Computed values

1. W2Zn2SrBa3O12 (space group R3m, #160), point defect K_Ba, site 3a at 0 0 0.25: r²SCAN with HSE06 band edges emission width at 300 K (electron capture at charge 0) 0.69 eV
2. K3SeO4F (space group I4/mcm, #140), point defect V_O: r²SCAN with HSE06 band edges (remark: further charges may be stable) emission width at 300 K (electron capture at charge +1) 0.70 eV
3. MgGa2O4 (space group P4122), interstitial O: r²SCAN with HSE06 band edges (remark: further charges may be stable) emission width at 300 K (electron capture at charge +1) 0.82 eV
4. barium zirconium oxide (BaZrO3) (space group R-3c, #167), point defect V_Ba: r²SCAN with HSE06 band edges emission width at 300 K (electron capture at charge -1) 0.61 eV
5. ceria (CeO2) (space group Fm-3m, #225), point defect C_O: DFT-HSE06 (remark: further charges may be stable) emission width at 300 K (hole capture at charge -1) 0.50 eV
6. Bi2GeO5 (space group Cmc21), O vacancy, site 8b at 0.25 0.01 0.72: r²SCAN with HSE06 band edges (remark: further charges may be stable) emission width at 300 K (hole capture at charge 0) 0.55 eV
7. ordered Mg0.2Zn0.8Se (space group P3m1, #156), point defect V_Zn, site 1b at 1/3 2/3 0.7: r²SCAN with HSE06 band edges emission width at 300 K (electron capture at charge -1) 0.33 eV
8. ordered Mg0.5Cd0.5O (space group R-3m, #166), point defect V_O: r²SCAN with HSE06 band edges (remark: further charges may be stable) emission width at 300 K (hole capture at charge +1) 0.50 eV
9. potassium tin oxide (K4SnO4) (space group P-1, #2), point defect Sn_K, site 2i at 0.22 0.46 0.12: r²SCAN with HSE06 band edges (remark: further charges may be stable) emission width at 300 K (electron capture at charge +3) 0.59 eV
10. strontium beryllium nitride (SrBe2N2) (space group I4/mcm, #140), point defect V_Be: r²SCAN with HSE06 band edges emission width at 300 K (electron capture at charge 0) 0.46 eV
11. hexagonal MgRbF3, point defect V_Rb, site 4f at 1/3 2/3 0.1: r²SCAN with HSE06 band edges (remark: further charges may be stable) emission width at 300 K (electron capture at charge 0) 0.98 eV
12. LiInSe2 (space group Pna21), Ni on Li's site: r²SCAN+rVV10 with HSE06 band edges (remark: further charges may be stable) emission width at 300 K (hole capture at charge 0) 0.26 eV
13. Y4BaSi5O17 (space group P21/m, #11), point defect Ba_Y, site 4f at 0.35 0.66 0.02: r²SCAN with HSE06 band edges (remark: further charges may be stable) emission width at 300 K (electron capture at charge 0) 0.77 eV
14. ordered Mg0.75Hg0.25S (space group Pmn21, #31), point defect Li_Hg: r²SCAN with HSE06 band edges emission width at 300 K (electron capture at charge 0) 0.53 eV
15. Mg4Se3S (space group Pmn21), N on S's site: r²SCAN+rVV10 with HSE06 band edges emission width at 300 K (electron capture at charge 0) 0.42 eV
16. Ba3Sb2S7 (space group C2/c, #15), point defect Cl_S, site 8f at 0.25 0.1 0.63: r²SCAN+rVV10 with HSE06 band edges (remark: further charges may be stable) emission width at 300 K (hole capture at charge 0) 0.45 eV